DFT results

formula	symmetry	theory	ε2^inter(0.5 eV)	ε2^inter(0.75 eV)	ε2^inter(1 eV)	ε2^inter(1.25 eV)	ε2^inter(1.5 eV)	ε2^inter(2 eV)
CaNi4Al8	I4/mmm	r2SCAN	78	49	41	35	19	13